Computed values

NaTlF4 in I4_1/amd, #141 by DFT (r2SCAN) -> Fröhlich αe 2.97, Fröhlich polaron binding energy for electrons 143.8 meV, average LO phonon energy 47 meV, high-frequency dielectric constant ε∞ used in the polaron model 2.73, ε_static (polaron model input) 8.3
Na4InBr5 in I4/mmm, #139 by r²SCAN+rVV10 -> Fröhlich αe 2.61, Fröhlich polaron binding energy for electrons 57.4 meV, large hole polaron binding energy 55.7 meV, average LO phonon energy 21 meV, ε_static (polaron model input) 9.9
Cs2Te2 in Pbam, #55 by r²SCAN+rVV10 -> Fröhlich αe 2.98, Fröhlich polaron binding energy for electrons 33.3 meV, average LO phonon energy 11 meV, ε_static (polaron model input) 8.0
Ca2ZnP2 in Cmc21 by DFT (r2SCAN) -> Fröhlich αe 0.74, Fröhlich polaron binding energy for electrons 28.7 meV, dimensionless Fröhlich parameter α (holes) 0.79, large hole polaron binding energy 30.7 meV, average LO phonon energy 39 meV